We ran r2SCAN+U with the gap of G₀W₀@r2SCAN, with independent particles on Ti3V2O11 [C2/c] (gap: G0W0, wavelength: 248, period: 100, width: 30, height: 150) and found that its film n at 248 nm is 2.74 and its extinction coefficient k of the film at 248 nm is 1.74.